Calculated properties

[r2SCAN with HSE06 band edges] Sr3WN4 (space group Pmn21), La on Sr's site, site 4b at 0.24 0.33 0.5: E(+1/0) - E_VBM = 2.87 eV, donor ionization energy (+1/0) = 0.26 eV